DFT results

B19 AuCd [Pmma], wavelength: 633, thickness: 10 by r2SCAN → C* (CIE L*C*h) 2, integrated solar absorptance A_sol of an optically flat surface 16 %, T_vis (10 nm film) 23 %, photon-energy span of the hyperbolic band 0.00 eV
Mg5HgGa3Al [R3m], wavelength: 800, thickness: 10 by PBE → C* (CIE L*C*h) 5, integrated solar absorptance A_sol of an optically flat surface 14 %, visible light transmission (VLT) at 10 nm film thickness 17 %, photon-energy span of the hyperbolic band 0.00 eV, reflectance contrast between polarisations at 800 nm 0 points
Mg5B [P6/mmm], wavelength: 250, thickness: 10 by PBE → C* (CIE L*C*h) 2, integrated solar absorptance A_sol of an optically flat surface 19 %, visible light transmission (VLT) at 10 nm film thickness 29 %, photon-energy span of the hyperbolic band 0.00 eV, reflectance contrast between polarisations at 250 nm 1 points
ZrTe3 [P21/m], wavelength: 633, thickness: 10 by r2SCAN → C* (CIE L*C*h) 5, integrated solar absorptance A_sol of an optically flat surface 55 %, T_vis (10 nm film) 47 %, photon-energy span of the hyperbolic band 0.50 eV
SrPd2Si2 [I4/mmm], wavelength: 633, thickness: 10 by PBE → C* (CIE L*C*h) 21, integrated solar absorptance A_sol of an optically flat surface 38 %, T_vis (10 nm film) 51 %, photon-energy span of the hyperbolic band 0.00 eV
TlInTe [P-3m1], wavelength: 633, thickness: 10 by PBEsol → C* (CIE L*C*h) 2, integrated solar absorptance A_sol of an optically flat surface 41 %, T_vis (10 nm film) 11 %, photon-energy span of the hyperbolic band 0.00 eV
YNiSi2 [Cmcm], wavelength: 633, thickness: 10 by PBEsol → C* (CIE L*C*h) 0.00, integrated solar absorptance A_sol of an optically flat surface 43 %, T_vis (10 nm film) 22 %, photon-energy span of the hyperbolic band 0.00 eV
CaTl2Pb [P4/mmm], wavelength: 633, thickness: 10 by PBEsol → C* (CIE L*C*h) 4, integrated solar absorptance A_sol of an optically flat surface 19 %, visible light transmission (VLT) at 10 nm film thickness 28 %, photon-energy span of the hyperbolic band 0.00 eV, reflectance contrast between polarisations at 633 nm 3 points
NaPtB [Pbam], wavelength: 413, thickness: 10 by r2SCAN → C* (CIE L*C*h) 21, integrated solar absorptance A_sol of an optically flat surface 59 %, visible light transmission (VLT) at 10 nm film thickness 79 %, photon-energy span of the hyperbolic band 0.21 eV, reflectance contrast between polarisations at 413 nm 27 points
Ti3SnC [Pm-3m], wavelength: 450, thickness: 10 by PBEsol → C* (CIE L*C*h) 7, integrated solar absorptance A_sol of an optically flat surface 49 %, visible light transmission (VLT) at 10 nm film thickness 26 %, photon-energy span of the hyperbolic band 0.00 eV, reflectance contrast between polarisations at 450 nm 0 points
V2IrB2 [P4/mbm], wavelength: 633, thickness: 10 by PBEsol → C* (CIE L*C*h) 3, integrated solar absorptance A_sol of an optically flat surface 40 %, visible light transmission (VLT) at 10 nm film thickness 19 %, photon-energy span of the hyperbolic band 0.00 eV, reflectance contrast between polarisations at 633 nm 14 points, mean absorption cross section per unit volume of a small sphere in water at wavelengths from 400 to 700 nm 10.3 μm² per μm³
LiMg2Ga [Fm-3m], wavelength: 250, thickness: 10 by PBE → C* (CIE L*C*h) 2, integrated solar absorptance A_sol of an optically flat surface 28 %, T_vis (10 nm film) 9 %, photon-energy span of the hyperbolic band 0.00 eV
ZrI3 [P63/mcm] by r2SCAN+D4 → C* (CIE L*C*h) 11, color coordinate L* 48, redness (a*) 1, CIE 1976 colour parameter b* -11, R(633 nm) 14 %, integrated solar absorptance A_sol of an optically flat surface 75 %